1. BeCN2 in Cm: DFT-HSE06 total magnetic moment per atom 0.00 μB per atom
2. MgTi3C2 in P63/mmc: DFT-r2SCAN total magnetic moment per atom 0.00 μB per atom
3. Li3BN2 in C2/m: r2SCAN+rVV10 total magnetic moment per atom 0.00 μB per atom
4. Ba2Sc2O5 in Pbam: DFT-r2SCAN total magnetic moment per atom 0.00 μB per atom
5. LaZrF7 in P21/m: r2SCAN+rVV10 total magnetic moment per atom 0.00 μB per atom
6. Li3Fe5O12 in R3: DFT-r2SCAN (remark: the magnetic order is undecided) total magnetic moment per atom 0.00 μB per atom
7. Fe2GeS4 in Pmn21: DFT-r2SCAN total magnetic moment per atom 0.00 μB per atom
8. CuAlSi2N4 in I-4: r2SCANh total magnetic moment per atom 0.00 μB per atom
9. Fr2YAcS4 in P-3m1: DFT-r2SCAN total magnetic moment per atom 0.00 μB per atom
10. AgSbSe2 in R-3m: DFT-HSE06 total magnetic moment per atom 0.00 μB per atom
11. ScMnCo4Al2 in I41/amd: DFT-r2SCAN total magnetic moment per atom 0.00 μB per atom
12. LaTiGe in I4/mmm: DFT-PBE total magnetic moment per atom 0.53 μB per atom
13. Ba2RhPt2 in Cmce: DFT-r2SCAN (remark: the magnetic order is undecided) total magnetic moment per atom 0.08 μB per atom
14. ErAlWO6 in P312: DFT-r2SCAN (remark: 4f moments left out) total magnetic moment per atom 0.00 μB per atom
15. LaAu3Si in I4mm: DFT-r2SCAN total magnetic moment per atom 0.00 μB per atom
16. Pt2Sc2O7 in Fd-3m: DFT-r2SCAN total magnetic moment per atom 0.00 μB per atom
17. Ti2CuZn in Fm-3m: DFT-r2SCAN total magnetic moment per atom 0.40 μB per atom
18. CsLi2CoH6 in Cmmm: DFT-PBE total magnetic moment per atom 0.00 μB per atom
19. KNaO2 in P63/mmc: DFT-HSE06 total magnetic moment per atom 0.00 μB per atom
20. Pb2ZnF6 in Cmce: DFT-r2SCAN total magnetic moment per atom 0.00 μB per atom
21. Cr3Pt in Pm-3n: DFT-r2SCAN total magnetic moment per atom 0.00 μB per atom
22. Cs2GdAlO4 in I-4: DFT-r2SCAN (remark: the magnetic order is undecided) total magnetic moment per atom 0.88 μB per atom
23. LiUNbO6 in P21/c: DFT-r2SCAN total magnetic moment per atom 0.00 μB per atom
24. CuCr3VS6 in R3: DFT-r2SCAN total magnetic moment per atom 0.00 μB per atom